{"compound": "CaPbCu4O6", "space_group": "P21/m", "method": "GGA-PBEsol", "unit-cell volume (24 atoms) [Å³]": 312.6}
{"compound": "cubic Sc1 Si4 Zr1", "space_group": "F4̄3m", "method": "r²SCAN", "unit-cell volume (24 atoms) [Å³]": 365.9, "volume per atom [Å³]": 15.24}
{"compound": "orthorhombic S2 Sc2 Te1", "space_group": "Immm", "method": "WC", "unit-cell volume (Z = 2) [Å³]": 243.6, "volume per atom [Å³]": 24.36}
{"compound": "rhombohedral Ca3 O6 V2", "space_group": "R3̄c", "method": "r²SCAN", "unit-cell volume (hexagonal axes) [Å³]": 777.0, "number of atoms in the cell": 66, "volume per atom [Å³]": 11.77}
{"compound": "cubic O6 Ra2 Sb1 Sc1", "space_group": "Fm3̄m", "method": "HSE", "unit-cell volume [Å³]": 573.5, "number of atoms in the cell": 40}
{"compound": "trigonal Al1 Co1 Ni1", "space_group": "P3m1", "method": "vdW-DF-cx", "unit-cell volume (3 atoms) [Å³]": 34.70, "volume per atom [Å³]": 11.57}
{"compound": "Li2CdSiSe3Te", "space_group": "Cm", "method": "r²SCAN", "unit-cell volume [Å³]": 406.4, "number of formula units Z": 2}
{"compound": "Li3FeAl2O6", "space_group": "C2/m", "method": "r2SCAN+U", "unit-cell volume (Z = 2) [Å³]": 201.6}
{"compound": "monoclinic Si1 Ta1", "space_group": "Cm", "method": "r²SCAN", "unit-cell volume (Z = 80) [Å³]": 2450, "volume per atom [Å³]": 15.31}
{"compound": "monoclinic Hf1 Mg2 N4 Zr1", "space_group": "P2/m", "method": "HSE", "unit-cell volume (8 atoms) [Å³]": 90.27, "volume per atom [Å³]": 11.28}
{"compound": "tetragonal Bi1 Mg2 Pd5", "space_group": "I4/mmm", "method": "r²SCAN", "unit-cell volume [Å³]": 263.0, "number of atoms in the cell": 16, "volume per atom [Å³]": 16.44}
{"compound": "monoclinic Bi1 Na2 Te4 Y1", "space_group": "P2/m", "method": "GGA-PBEsol", "unit-cell volume [Å³]": 251.5, "number of formula units Z": 1, "volume per atom [Å³]": 31.44}
{"compound": "monoclinic Ge1 Si6 Sn1", "space_group": "Pm", "method": "DFT-LDA", "unit-cell volume (8 atoms) [Å³]": 169.9, "volume per atom [Å³]": 21.24}
{"compound": "tetragonal La1 Na1 O1 S1", "space_group": "P4/nmm", "method": "PBE+D3(BJ)", "unit-cell volume [Å³]": 156.2, "number of formula units Z": 2}
{"compound": "tetragonal Br1 I3 Rb1 Tl1", "space_group": "I4mm", "method": "r²SCAN", "unit-cell volume [Å³]": 543.6, "number of atoms in the cell": 12}
{"compound": "tetragonal N5 Zr4", "space_group": "I4/m", "method": "r²SCAN", "unit-cell volume [Å³]": 234.9, "number of atoms in the cell": 18, "volume per atom [Å³]": 13.05}